Calculated properties

| Compound | Symmetry | Functional | Result |
|---|---|---|---|
| HgCd$_{5}$Se$_{2}$Te$_{4}$ | P3m1 | Stillinger-Weber (force field) | volume of the conventional unit cell 382.2 Å³; number of formula units Z 1; volume per atom 31.85 Å³ |
| NiAl$_{2}$ | Fm-3m | rSCAN | volume of the conventional unit cell (12 atoms) 178.2 Å³ |
| Ge | - | GFN1-xTB (tight binding) | volume of the conventional unit cell 195.0 Å³; number of atoms in the cell 8 |
| CaScSb | P4/nmm | PBEsol | volume of the conventional unit cell 158.0 Å³; number of formula units Z 2 |
| PbHgZn$_{3}$S$_{5}$ | R3m | SevenNet-l3i5+D3(BJ) (machine-learned potential) | volume of the conventional unit cell (hexagonal axes) 692.8 Å³; number of atoms in the cell 30 |
| K$_{2}$MnV$_{2}$O$_{7}$ | P-42$_{1}$m | r2SCAN+rVV10 | volume of the conventional unit cell (Z = 2) 397.0 Å³ |
| Fr$_{4}$CdP$_{2}$ | R-3m | r2SCAN+SOC | volume of the conventional unit cell (hexagonal axes, Z = 3) 999.6 Å³ |
| K2HfCl2I4 | C2/m | PBE0 | volume of the conventional unit cell 703.8 Å³; number of formula units Z 2 |
| rutile NbO$_{2}$ | P4$_{2}$/mnm | MACE-MPA-0 (machine-learned potential) | volume of the conventional unit cell (Z = 2) 73.36 Å³ |
| cubic perovskite SrSnO$_{3}$ | - | PBE | volume of the conventional unit cell (Z = 1) 69.02 Å³ |
| CsTi$_{18}$Mo$_{3}$C$_{18}$O$_{6}$ | P-62m | r2SCAN | volume of the conventional unit cell 532.2 Å³; number of formula units Z 1; volume per atom 11.57 Å³ |
| Au$_{2}$Ag$_{3}$ | Immm | SevenNet-l3i5 (machine-learned potential) | volume of the conventional unit cell 180.9 Å³; number of atoms in the cell 10; volume per atom 18.09 Å³ |
| AgIn$_{2}$AsSe$_{2}$ | I-4m2 | WC | volume of the conventional unit cell 331.1 Å³; number of atoms in the cell 12 |
| Lu$_{3}$HfPd$_{4}$ | Cm | PBEsol | volume of the conventional unit cell 314.4 Å³; number of formula units Z 2 |
| ZrTaN3 | P63cm | r2SCAN | volume of the conventional unit cell (30 atoms) 373.2 Å³ |
| AgSbO$_{3}$ | Cmce | SCAN | volume of the conventional unit cell (40 atoms) 564.4 Å³; volume per atom 14.11 Å³ |
| BaCl$_{2}$ | P-62m | MACE-MPA-0 (machine-learned potential) | volume of the conventional unit cell 274.0 Å³; number of formula units Z 3 |
| Hg$_{2}$SeS | P-4m2 | LDA | volume of the conventional unit cell 105.7 Å³; number of formula units Z 1; volume per atom 26.42 Å³ |
| Ca2Rh2Zn | C2/c | r2SCAN | volume of the conventional unit cell 406.6 Å³; number of formula units Z 4 |
| Li$_{15}$MgCd$_{4}$ | P4/mmm | r2SCAN | volume of the conventional unit cell 377.4 Å³; number of formula units Z 1 |
| TiWCu$_{2}$Ge$_{4}$ | P4mm | PBEsol | volume of the conventional unit cell (Z = 1) 114.9 Å³ |
| Na$_{4}$IrO$_{4}$ | C2/m | HSE06 | volume of the conventional unit cell (Z = 2) 259.5 Å³; volume per atom 14.42 Å³ |
| Sr$_{6}$Ag$_{2}$NS | P2$_{1}$/c | r2SCAN+rVV10 | volume of the conventional unit cell (20 atoms) 622.6 Å³; volume per atom 31.13 Å³ |
| HfPdAgIn | F-43m | sX-LDA | volume of the conventional unit cell 280.0 Å³; number of atoms in the cell 16; volume per atom 17.50 Å³ |
| ordered CdSiP$_{1.5}$As$_{0.5}$ | C2 | PET-MAD-S 1.6 (machine-learned potential) | volume of the conventional unit cell (16 atoms) 350.0 Å³ |
| Ni | I4/mmm | MACE-MPA-0 (machine-learned potential) | volume of the conventional unit cell 21.83 Å³; number of atoms in the cell 2 |
| SiNF$_{7}$ | R3m | HSE06+D3 | volume of the conventional unit cell (hexagonal axes, Z = 3) 495.2 Å³ |
| C$_{11}$H$_{20}$N$_{2}$O$_{2}$ | Pc | r2SCAN+rVV10 | volume of the conventional unit cell 590.1 Å³; number of formula units Z 2 |
| scheelite-type CaMoO$_{4}$ | I4$_{1}$/a | vdW-DF-cx | volume of the conventional unit cell 310.7 Å³; number of formula units Z 4; volume per atom 12.95 Å³ |
| CsCuMo3O10 | P21/m | HSE06 | volume of the conventional unit cell 457.5 Å³; number of formula units Z 2; volume per atom 15.25 Å³ |
| La$_{4}$Y$_{8}$Pd$_{2}$In$_{3}$ | I4/mmm | r2SCAN | volume of the conventional unit cell (Z = 2) 1020 Å³; volume per atom 30.01 Å³ |
| W$_{2}$AlC | P6$_{3}$/mmc | PET-MAD-S 1.6 (machine-learned potential) | volume of the conventional unit cell 106.0 Å³; number of formula units Z 2; volume per atom 13.24 Å³ |